First-principles data

| Compound | Symmetry | System | Theory | Remark | Result |
|---|---|---|---|---|---|
| cubic perovskite barium stannate | - | barium vacancy migration, ion charge: 2, path: the easiest | r2SCAN on a learned potential's paths | - | migration energy ΔE<sub>m</sub> 4.74 eV |
| hafnium oxide | P2<sub>1</sub>/c, no. 14 | chromium diffusing interstitially, monoclinic, 3+ charge state, unpaired electrons: 3 | DFT (r2SCAN) | - | migration barrier height along [1 0 1] 2.56 eV; three-dimensional diffusion barrier (upper limit) 3.10 eV |
| BN | - | Ag migration by the interstitial mechanism, zinc-blende, charge +1 | CCSD(T) embedded in RPA+ | this method missed its lab check | migration barrier in all three dimensions 1.48 eV |
| silicon carbide | - | zirconium diffusing interstitially, 4H, neutral charge state, unpaired electrons: 2 | hybrid DFT (HSE06) | If the spin changes on the way, to 0 unpaired electrons, the barrier in r2SCAN could be as low as 1.45 eV; If the spin changes on the way, to 0 unpaired electrons, the barrier in HSE06 could be as low as 1.50 eV; this method missed its lab check | ΔE<sub>m</sub> for migration in the (0 0 1) plane 1.98 eV |